{"formula": "AuInTe₂", "sg": "I4̄2m", "xc": "r²SCAN+rVV10", "mean on-site interatomic force constant (IFC) for Au [N/m]": 104, "mean on-site interatomic force constant (IFC) for In [N/m]": 100, "mean on-site interatomic force constant (IFC) for Te [N/m]": 114}
{"formula": "BeSnN₂", "sg": "Pna2₁", "xc": "r²SCAN", "mean on-site interatomic force constant (IFC) for Be [N/m]": 184, "mean on-site interatomic force constant (IFC) for Sn [N/m]": 381, "mean on-site interatomic force constant (IFC) for N [N/m]": 278}
{"formula": "Sr3Ru2O7", "sg": "Ccce", "xc": "r²SCAN", "mean on-site interatomic force constant (IFC) for Sr [N/m]": 102, "mean on-site interatomic force constant (IFC) for Ru [N/m]": 449, "mean on-site interatomic force constant (IFC) for O [N/m]": 156}
{"formula": "ZnCr5S8", "sg": "I-4m2", "xc": "r²SCAN", "mean on-site interatomic force constant (IFC) for Zn [N/m]": 99, "mean on-site interatomic force constant (IFC) for Cr [N/m]": 180, "mean on-site interatomic force constant (IFC) for S [N/m]": 151}